Computed values

We ran DFT-r2SCAN on the (001) facet of YAM (Al2Y4O9) (top layer half a plane of O, then O, Y, Y, O, O, Al, AlO3, Y, Y, O, O, O, O, Y, Y, AlO3, Al, O, O, Y, Y, O and 2 O) and found that its outward relaxation of surface O atoms relative to the slab center is 0.00 Å.
When MnCeAsO (space group P4/nmm) is calculated with DFT-r2SCAN, the As 4s PDOS per atom integrated over occupied states is 1.7, the band center ε_4s − E_VBM of occupied As states is -11.64 eV, the As 4p PDOS per atom integrated over occupied states is 4.2, the band center ε_4p − E_VBM of occupied As states is -3.45 eV, the O 2p PDOS per atom integrated over occupied states is 4.7 and the band center ε_2p − E_VBM of occupied O states is -4.74 eV.